DFT results

Compound, Symmetry, Theory, Result
HfGe₂BiO₈, #119, r2SCAN+D3(BJ), volume of the unit cell (Z = 2) 295.0 Å³; volume per atom 12.29 Å³
Cs2CdSnTe4, Fddd, r2SCAN+rVV10, volume of the unit cell 2692 Å³; number of formula units Z 8
Ta₂WTe₄S₂, #8, r2SCAN+D3(BJ), volume of the unit cell 435.9 Å³; number of atoms in the cell 18
Sc3Pd4Al4, Immm, r2SCAN, volume of the unit cell 383.9 Å³; number of formula units Z 2; volume per atom 17.45 Å³